Simulation summary

r2SCAN+rVV10 predicts that C15H10BrClO3S (P-1) has an energy separation between the two highest valence bands of 0.18 eV.

r2SCAN+rVV10 gives K2PdI4 (potassium tetraiodopalladate) (I4/mmm) an energy separation between the two highest valence bands of 0.38 eV.

r2SCAN+rVV10 gives ordered CsLaTe0.5S1.5 (P3m1) an energy separation between the two highest valence bands of 0.00 eV.

r2SCAN predicts that Bi2Hf3Ni4Sb2 (I-42m) has an energy separation between the two highest valence bands of 0.00 eV.

r2SCAN+rVV10 gives C16H20O (P21) an energy separation between the two highest valence bands of 0.00 eV.

r2SCAN gives Y2CuAuO4 (P-6m2) an energy separation between the two highest valence bands of 0.15 eV.

r2SCAN predicts that CsF6MgRh (Imma) has an energy separation between the two highest valence bands of 0.00 eV.

r2SCAN predicts that SrYBS4 (P21/m) has an energy separation between the two highest valence bands of 0.47 eV.

r2SCAN+rVV10 predicts that BrCl2DyNTb (C2/m) has an energy separation between the two highest valence bands of 0.46 eV.

r2SCAN+rVV10 gives PbIn2Br4 (C2/m) an energy separation between the two highest valence bands of 0.97 eV.

r2SCAN gives BO3SbSr3 (P63/mmc) an energy separation between the two highest valence bands of 0.00 eV.

r2SCAN gives CsPb(CO3)F (cesium lead carbonate fluoride) (P-6m2) an energy separation between the two highest valence bands of 0.70 eV.